Calculated properties

## rhombohedral InSiTe$_{3}$ (R$\bar{3}$)
r2SCAN+rVV10 results
low-frequency dielectric constant: 16.8